When BaRuNiAs2 (I-4m2) is calculated with SevenNet-0 (machine-learned potential) (remark: doubtful: it relaxed to a cell whose proportions differ from the given one's by over 8%), the C44 is 19.02 GPa, the Poisson's ratio (Voigt–Reuss–Hill average) is 0.364, the polycrystalline longitudinal sound velocity is 3.678 km/s, the shear sound speed (polycrystalline) is 1.703 km/s and the Debye temperature from elastic wave velocities is 207.0 K.